Computed values

r2SCAN predicts that Y2Pt4ZnSn3 [P-4m2] has an ε2 at 3 eV excluding the intraband (Drude) term of 11 and an ε2 at 5 eV excluding the intraband (Drude) term of 6.8.
r2SCAN predicts that Ag6ZnGa [No. 2] has an ε2 at 0.5 eV excluding the intraband (Drude) term of 78, an ε2 at 0.75 eV excluding the intraband (Drude) term of 57, an ε2 at 1 eV excluding the intraband (Drude) term of 42, an ε2 at 1.25 eV excluding the intraband (Drude) term of 24, an ε2 at 1.5 eV excluding the intraband (Drude) term of 15 and an ε2 at 2 eV excluding the intraband (Drude) term of 8.2.
r2SCAN gives InNb3S6 [No. 193] an ε2 at 3 eV excluding the intraband (Drude) term of 11 and an ε2 at 5 eV excluding the intraband (Drude) term of 12.
r2SCAN gives Ca2Pt4CuP3 [P-4m2] an ε2 at 0.5 eV excluding the intraband (Drude) term of 38, an ε2 at 0.75 eV excluding the intraband (Drude) term of 19, an ε2 at 1 eV excluding the intraband (Drude) term of 17, an ε2 at 1.25 eV excluding the intraband (Drude) term of 20, an ε2 at 1.5 eV excluding the intraband (Drude) term of 18 and an ε2 at 2 eV excluding the intraband (Drude) term of 14.
r2SCAN+rVV10 predicts that TaWS4 [No. 35] has an ε2 at 0.5 eV excluding the intraband (Drude) term of 26, an ε2 at 0.75 eV excluding the intraband (Drude) term of 10, an ε2 at 1 eV excluding the intraband (Drude) term of 3.5, an ε2 at 1.25 eV excluding the intraband (Drude) term of 0.93, an ε2 at 1.5 eV excluding the intraband (Drude) term of 0.55 and an ε2 at 2 eV excluding the intraband (Drude) term of 0.41.
r2SCAN predicts that Zr2TaRh3 [No. 71] has an ε2 at 3 eV excluding the intraband (Drude) term of 17 and an ε2 at 5 eV excluding the intraband (Drude) term of 15.
r2SCAN+rVV10 predicts that TiSnSe4 [No. 10] has an ε2 at 0.5 eV excluding the intraband (Drude) term of 3.1, an ε2 at 0.75 eV excluding the intraband (Drude) term of 9.3, an ε2 at 1 eV excluding the intraband (Drude) term of 12, an ε2 at 1.25 eV excluding the intraband (Drude) term of 9.8, an ε2 at 1.5 eV excluding the intraband (Drude) term of 8.3 and an ε2 at 2 eV excluding the intraband (Drude) term of 9.2.
r2SCAN+rVV10 gives CaAgBi2 [No. 129] an ε2 at 0.5 eV excluding the intraband (Drude) term of 129, an ε2 at 0.75 eV excluding the intraband (Drude) term of 63, an ε2 at 1 eV excluding the intraband (Drude) term of 35, an ε2 at 1.25 eV excluding the intraband (Drude) term of 17, an ε2 at 1.5 eV excluding the intraband (Drude) term of 9.5 and an ε2 at 2 eV excluding the intraband (Drude) term of 5.3.
r2SCAN predicts that La3Au4Zn2 [No. 12] has an ε2 at 3 eV excluding the intraband (Drude) term of 6.3 and an ε2 at 5 eV excluding the intraband (Drude) term of 7.0.
r2SCAN gives CaPdGa3 [No. 107] an ε2 at 3 eV excluding the intraband (Drude) term of 8.9 and an ε2 at 5 eV excluding the intraband (Drude) term of 5.4.
r2SCAN predicts that Ca3Zn8In [No. 160] has an ε2 at 3 eV excluding the intraband (Drude) term of 5.7 and an ε2 at 5 eV excluding the intraband (Drude) term of 3.9.
r2SCAN predicts that Ru2MoGa [Fm-3m] has an ε2 at 0.5 eV excluding the intraband (Drude) term of 33, an ε2 at 0.75 eV excluding the intraband (Drude) term of 25, an ε2 at 1 eV excluding the intraband (Drude) term of 34, an ε2 at 1.25 eV excluding the intraband (Drude) term of 28, an ε2 at 1.5 eV excluding the intraband (Drude) term of 26 and an ε2 at 2 eV excluding the intraband (Drude) term of 32.
r2SCAN predicts that Hf2Rh3Al [P-3m1] has an ε2 at 3 eV excluding the intraband (Drude) term of 13 and an ε2 at 5 eV excluding the intraband (Drude) term of 13.
r2SCAN gives Y2Ni2Ga7Ge [No. 107] an ε2 at 3 eV excluding the intraband (Drude) term of 18 and an ε2 at 5 eV excluding the intraband (Drude) term of 7.7.
r2SCAN predicts that Hf4AgN2 [No. 63] has an ε2 at 0.5 eV excluding the intraband (Drude) term of 28, an ε2 at 0.75 eV excluding the intraband (Drude) term of 35, an ε2 at 1 eV excluding the intraband (Drude) term of 32, an ε2 at 1.25 eV excluding the intraband (Drude) term of 27, an ε2 at 1.5 eV excluding the intraband (Drude) term of 20 and an ε2 at 2 eV excluding the intraband (Drude) term of 16.
r2SCAN predicts that Mg8RuPd2 [Immm] has an ε2 at 0.5 eV excluding the intraband (Drude) term of 60, an ε2 at 0.75 eV excluding the intraband (Drude) term of 30, an ε2 at 1 eV excluding the intraband (Drude) term of 28, an ε2 at 1.25 eV excluding the intraband (Drude) term of 26, an ε2 at 1.5 eV excluding the intraband (Drude) term of 23 and an ε2 at 2 eV excluding the intraband (Drude) term of 19.
r2SCAN predicts that Y3Ru [Pnma] has an ε2 at 0.5 eV excluding the intraband (Drude) term of 67, an ε2 at 0.75 eV excluding the intraband (Drude) term of 46, an ε2 at 1 eV excluding the intraband (Drude) term of 35, an ε2 at 1.25 eV excluding the intraband (Drude) term of 23, an ε2 at 1.5 eV excluding the intraband (Drude) term of 21 and an ε2 at 2 eV excluding the intraband (Drude) term of 20.
r2SCAN gives GdB12 [No. 225] an ε2 at 3 eV excluding the intraband (Drude) term of 12 and an ε2 at 5 eV excluding the intraband (Drude) term of 6.6.
r2SCAN predicts that ScCu4Zn [F-43m] has an ε2 at 0.5 eV excluding the intraband (Drude) term of 61, an ε2 at 0.75 eV excluding the intraband (Drude) term of 38, an ε2 at 1 eV excluding the intraband (Drude) term of 36, an ε2 at 1.25 eV excluding the intraband (Drude) term of 33, an ε2 at 1.5 eV excluding the intraband (Drude) term of 40 and an ε2 at 2 eV excluding the intraband (Drude) term of 20.
r2SCAN gives Ti6PtAs2 [No. 189] an ε2 at 0.5 eV excluding the intraband (Drude) term of 53, an ε2 at 0.75 eV excluding the intraband (Drude) term of 45, an ε2 at 1 eV excluding the intraband (Drude) term of 32, an ε2 at 1.25 eV excluding the intraband (Drude) term of 40, an ε2 at 1.5 eV excluding the intraband (Drude) term of 37 and an ε2 at 2 eV excluding the intraband (Drude) term of 23.
r2SCAN gives Au8Si [I4/mmm] an ε2 at 0.5 eV excluding the intraband (Drude) term of 98, an ε2 at 0.75 eV excluding the intraband (Drude) term of 81, an ε2 at 1 eV excluding the intraband (Drude) term of 43, an ε2 at 1.25 eV excluding the intraband (Drude) term of 21, an ε2 at 1.5 eV excluding the intraband (Drude) term of 16 and an ε2 at 2 eV excluding the intraband (Drude) term of 7.8.
r2SCAN gives Sc4GaN2S [No. 187] an ε2 at 3 eV excluding the intraband (Drude) term of 6.7 and an ε2 at 5 eV excluding the intraband (Drude) term of 7.9.
r2SCAN gives CaLaCuAg [No. 216] an ε2 at 3 eV excluding the intraband (Drude) term of 7.3 and an ε2 at 5 eV excluding the intraband (Drude) term of 7.7.
r2SCAN gives TiAgZn4 [No. 191] an ε2 at 0.5 eV excluding the intraband (Drude) term of 32, an ε2 at 0.75 eV excluding the intraband (Drude) term of 27, an ε2 at 1 eV excluding the intraband (Drude) term of 30, an ε2 at 1.25 eV excluding the intraband (Drude) term of 23, an ε2 at 1.5 eV excluding the intraband (Drude) term of 17 and an ε2 at 2 eV excluding the intraband (Drude) term of 13.
r2SCAN predicts that HfZr2Co [No. 62] has an ε2 at 0.5 eV excluding the intraband (Drude) term of 84, an ε2 at 0.75 eV excluding the intraband (Drude) term of 61, an ε2 at 1 eV excluding the intraband (Drude) term of 47, an ε2 at 1.25 eV excluding the intraband (Drude) term of 38, an ε2 at 1.5 eV excluding the intraband (Drude) term of 35 and an ε2 at 2 eV excluding the intraband (Drude) term of 23.
r2SCAN gives Y2Au2Zn [P4/mbm] an ε2 at 0.5 eV excluding the intraband (Drude) term of 67, an ε2 at 0.75 eV excluding the intraband (Drude) term of 39, an ε2 at 1 eV excluding the intraband (Drude) term of 32, an ε2 at 1.25 eV excluding the intraband (Drude) term of 26, an ε2 at 1.5 eV excluding the intraband (Drude) term of 20 and an ε2 at 2 eV excluding the intraband (Drude) term of 9.7.
r2SCAN predicts that ScRuB4 [No. 55] has an ε2 at 3 eV excluding the intraband (Drude) term of 16 and an ε2 at 5 eV excluding the intraband (Drude) term of 9.2.
r2SCAN predicts that LaHfCu [No. 129] has an ε2 at 3 eV excluding the intraband (Drude) term of 12 and an ε2 at 5 eV excluding the intraband (Drude) term of 7.0.
r2SCAN gives Zr3RhPdAuZn3 [No. 174] an ε2 at 3 eV excluding the intraband (Drude) term of 13 and an ε2 at 5 eV excluding the intraband (Drude) term of 9.2.
r2SCAN predicts that Mg2IrPt [No. 225] has an ε2 at 3 eV excluding the intraband (Drude) term of 7.6 and an ε2 at 5 eV excluding the intraband (Drude) term of 5.6.
r2SCAN gives Y3Ir5B2 [No. 127] an ε2 at 3 eV excluding the intraband (Drude) term of 12 and an ε2 at 5 eV excluding the intraband (Drude) term of 9.4.
r2SCAN gives Ba3Pt3Zn8 [Immm] an ε2 at 3 eV excluding the intraband (Drude) term of 9.2 and an ε2 at 5 eV excluding the intraband (Drude) term of 4.4.